DFT results

- Rb3ZnH5 (I4/mcm), electrons: r2SCAN with spin–orbit coupling thermopower S with 1e+18 carriers/cm³ at 300 K -563 μV K⁻¹, thermopower S with 1e+19 carriers/cm³ at 300 K -366 μV K⁻¹, thermopower S with 1e+20 carriers/cm³ at 300 K -178 μV K⁻¹, thermopower S with 1e+21 carriers/cm³ at 300 K -52 μV K⁻¹
- TiGeO3 (I4/m), electrons in the conduction band: r2SCAN+U with spin–orbit coupling thermopower S with 1e+18 carriers/cm³ at 300 K -521 μV K⁻¹, thermopower S with 1e+19 carriers/cm³ at 300 K -325 μV K⁻¹, thermopower S with 1e+20 carriers/cm³ at 300 K -148 μV K⁻¹, thermopower S with 1e+21 carriers/cm³ at 300 K -29 μV K⁻¹